With hybrid DFT (HSE06), we obtain for a random alloy of Cu2HgSiSe3S in Pmn21 a calculated gap bowing of 0.01 eV.
With DFT (r2SCAN), we obtain for CTAS (calcium tantalum aluminum silicate) a bulk over shear modulus of 2.22, a longitudinal sound speed of 6.73 km/s, a transverse sound speed of 3.57 km/s, a mean sound speed of 3.99 km/s, a Debye temperature of 521 K and a minimum lattice thermal conductivity of 1.5 W/(m K).